MoWBa$_2$O$_8$ [I-4], 300 K | r2SCAN | median free path of the heat carriers 20 nm | median v$_g$ (heat carriers) 2.0 km/s | median heat-carrier lifetime 8.3 ps
CoCa$_2$F$_6$ [P2$_1$/c], 300 K | r2SCAN+U | median free path of the heat carriers 11 nm | median v$_g$ (heat carriers) 2.5 km/s | median heat-carrier lifetime 3.9 ps